Calculated properties

Pd4Sn (Cmmm) | PBEsol | heat of formation -0.3 eV/atom